| Formula | Symmetry | Theory | Result |
|---|---|---|---|
| cubic AlNbO₄ (aluminum niobate) | #216 | SOGGA11 | unit cell volume 571.2 Å³; number of atoms in the cell 24; volume per atom 23.80 Å³ |
| orthorhombic InN₂Sc | #59 | r²SCAN | unit cell volume 96.62 Å³; number of formula units Z 2 |